According to r²SCAN with HSE06 band edges, Pb on the Ti site (Pb_Ti) in pre-perovskite lead titanate [I4/m] (in the growth regime where the defect forms most readily) (remark: further charges may be stable) has a defect formation energy with EF halfway between the VBM and CBM of 1.23 eV.